First-principles data

[BLYP] CdSc3N (space group Pm-3m): unit cell volume = 91.90 Å³, number of formula units Z = 1, volume per atom = 18.38 Å³
[r²SCAN+rVV10] Y5Bi4Te (space group I4/m): volume of the conventional unit cell = 614.4 Å³, number of atoms in the cell = 20, volume per atom = 30.72 Å³
[r2SCAN meta-GGA] Th3P4-type Th3Sb4: cell volume V = 847.8 Å³, number of atoms in the cell = 28
[r2SCAN meta-GGA] Hf2NbC2N (space group P3m1): unit cell volume = 71.06 Å³, number of formula units Z = 1
[DFT-LDA] InGaAsSb (space group Pmm2): unit cell volume = 221.7 Å³, number of atoms in the cell = 8
[r2SCAN meta-GGA] RuRhNi2Cu8 (space group I4/mmm): unit cell volume (24 atoms) = 282.7 Å³, volume per atom = 11.78 Å³
[DFT (PBEsol)] CaSc4Ga5 (space group P4/mmm): volume of the conventional unit cell = 191.0 Å³, number of atoms in the cell = 10
[r2SCAN meta-GGA] CuZnSn (space group F-43m): unit cell volume (Z = 4) = 216.0 Å³